DFT results

According to r²SCAN, CsLaAl4Si4 [P-3m1, No. 164] has a total spin moment of 0.00 μB/formula unit.